[r2SCAN] WFe3 (Immm, orthorhombic): energy above hull = 126 meV/atom, cohesive energy = 5.36 eV/atom, states at Fermi level = 0.49 per eV per atom, unenhanced Sommerfeld coefficient = 4.64 mJ/(mol K²), density = 11.65 g/cm³, formation energy with spin-orbit coupling = 0.131 eV/atom